Simulation summary

[r2SCAN] SSeZr4 in P4mm, #99: crystal density = 6.33 g/cm^3, energy above the convex hull of competing phases = 87 meV/atom, cohesion energy = 5.77 eV atom⁻¹, total density of states (TDOS) at EF = 0.47 per eV per atom
[r2SCAN+rVV10] Ag2KPSe4 in I-42m, #121: hole eff. mass (ab plane) = 0.41 m_0, mh* (∥ c) = 0.60 m_0
[r2SCAN+rVV10] BaCa2P2 in P-3m1, #164: crystal density = 3.04 g/cm^3, energy above the convex hull of competing phases = -37 meV/atom, cohesion energy = 4.11 eV atom⁻¹
[r2SCAN] N6Ta5 in P63/mcm, #193: formation energy = -1.31 eV atom⁻¹
[r2SCAN] Mg2PPd2Pt4 in I4/mmm, #139 (remark: elastically unstable): elastic modulus c11 = 159 GPa, elastic modulus c12 = 234 GPa, elastic modulus c13 = 129 GPa, elastic modulus c33 = 224 GPa, elastic modulus c44 = -20.2 GPa, elastic modulus c66 = 40.4 GPa
[r2SCAN] Ba2SrGe2 in P4/mbm: Ba 5p orbital occupancy per atom = 6.0, normalized first moment of the occupied Ba 5p projected density of states about EF = -13.71 eV, Ge 4s orbital occupancy per atom = 1.7, normalized first moment of the occupied Ge 4s projected density of states about EF = -7.45 eV, Ge 4p orbital occupancy per atom = 3.8, normalized first moment of the occupied Ge 4p projected density of states about EF = -1.23 eV
[r2SCAN] BNiTe3 in P-1, #2: mean atomic volume = 23.8 Å³ per atom
[r2SCAN] Ge2InNaO6 pyroxene: distance between the nearest germanium and oxygen atoms = 1.72 angstrom, distance between the nearest indium and oxygen atoms = 2.09 angstrom, distance between the nearest sodium and oxygen atoms = 2.43 angstrom
[r2SCAN+rVV10+SOC] AsCdNa in Pnma, #62, (001) surface, film thickness 12.0 Å (remark: doubtful: it includes the strain energy of another functional's geometry): γ_surf = 0.63 J m-2
[HSE06+BSE] La2O7Si2 in C2/m, #12 (remark: doubtful): Eb (lowest direct exciton) = 0.750 eV, index of refraction n at a wavelength of 589 nm accounting for electron-hole attraction = 1.833 [expt.: La2O7Si2 (phase not stated): refractive index = 1.762 (at 589 nm, greatest principal value)]
[r2SCAN shifted to the HSE06 gap] ZrTi2Pd4Sb4 in I-42m: ordinary index no at 589 nm (E ⊥ c) = 5.60, index of refraction for c-polarized light (589 nm) = 4.79
[r2SCAN+D4] HfSi2Te2Ti in P4mm, #99: total magnetic moment per atom = 0.00 μ_B/atom
[r2SCAN] Pd3InAs in P1, Ag substituting for In (site 1 of 2), 1 in 6: average DOS within approximately ±0.4 eV of the Fermi level = 0.389 states/eV per atom
[r2SCAN + spin-orbit coupling] Co2La3Zn4 in C2/m, #12: orbital magnetic moment of cobalt with spins along [−0.19 0 1] = 0.085 μB
[r2SCAN] NaHf2(AsO4)3 in R-3c, self-trapped electron: E_trap = 1.29 eV, trap level below the conduction band edge = 3.87 eV, strain energy of the distorted lattice = 2.58 eV
[r2SCAN] AgCaF6La in P3, #143: crystal density = 5.38 g/cm^3